Computed values

## HfVSe2Te2 (P3m1), at 1.5 GPa
r2SCAN meta-GGA results
magnetization M: 0.2 μB per atom

## LiSmSe2 (R-3m)
PBEsol+SOC results
magnetization M: 1.2 μB per atom

## CrIr3 (Pm-3m), uniaxial [111] strain of +3%
HSE06 hybrid DFT results
remark: doubtful
magnetization M: 0.3 μB per atom

## TiV3(PO4)6 (R3)
r2SCAN+U results
magnetization M: 0.0 μB per atom

## Cs2TlCeSe4 (P2/m)
r2SCAN+rVV10 results
magnetization M: 0.0 μB per atom

## BaMg2CrH8 (P-3m1)
r2SCAN meta-GGA results
magnetization M: 0.2 μB per atom

## Sc2PuS4 (Cmcm)
r2SCAN meta-GGA results
magnetization M: 0.0 μB per atom

## Ca2ScMoO6 (C2/m)
vdW-DF-cx results
remark: doubtful
magnetization M: 0.0 μB per atom

## Rh3Pt5 (P4/mmm)
r2SCAN meta-GGA results
magnetization M: 0.2 μB per atom

## FeCo4Pt (F-43m), constrained to the NbCo4Pt lattice
DFT (PBEsol) results
magnetization M: 1.7 μB per atom

## Sc5Ge2 (Pnma)
r2SCAN meta-GGA results
remark: the magnetic order is undecided
magnetization M: 0.0 μB per atom

## LiHf2TaN4 (P4/mmm)
r2SCAN meta-GGA results
magnetization M: 0.0 μB per atom